Computed values

| Crystal | Space group | System | Functional | Remark | Result | experiment |
|---|---|---|---|---|---|---|
| trigonal Na₆S₅O | P31m | +3.6% biaxial strain in the (0001) plane, other dimensions held | PBEsol | doubtful | directional harmonic mean hole mass ⟨1/mh*⟩⁻¹ 2.229 m0 | - |
| zinc-blende CdTe | F-43m | +3% uniaxial strain along [001] | PBE | - | directional harmonic mean hole mass ⟨1/mh*⟩⁻¹ 0.126 m0; E_strain 2.368 meV atom⁻¹; uniaxial tensile stress (negative in compression) 0.734 GPa | unstrained CdTe (zincblende, F-43m): hole mass 0.66 m_e |
| rhombohedral InScN₂ | R3̄m | - | LDA | - | directional harmonic mean hole mass ⟨1/mh*⟩⁻¹ 0.405 m0 | - |
| CsAu | Pm-3m | -1.2% biaxial strain in the (110) plane | TASK | - | directional harmonic mean hole mass ⟨1/mh*⟩⁻¹ 0.234 m0 | - |
| tetragonal SnSiO₄ | I4̄ | -2.4% uniaxial strain along [001] | PBEsol | doubtful | directional harmonic mean hole mass ⟨1/mh*⟩⁻¹ 4.300 m0 | - |
| rhombohedral Cr₂Cl₃Br₃ | R3 | - | rev-vdW-DF2 | - | directional harmonic mean hole mass ⟨1/mh*⟩⁻¹ 2.793 m0; maximum local spin moment 2.877 μB | - |
| cubic gallium phosphide | - | -0.8% biaxial strain in the (001) plane | revTPSS | - | directional harmonic mean hole mass ⟨1/mh*⟩⁻¹ 0.218 m0; E_strain 1.208 meV atom⁻¹; mean in-plane normal stress in the tension-positive convention -1.117 GPa | unstrained GaP (sphalerite, F-43m): hole mass 0.67 m_e |
| TiBr4 | C2/c | -2.4% biaxial strain in the (001) plane | r²SCAN+D3(BJ) | - | directional harmonic mean hole mass ⟨1/mh*⟩⁻¹ 0.906 m0; E_strain 3.569 meV atom⁻¹; mean in-plane normal stress in the tension-positive convention -0.754 GPa | - |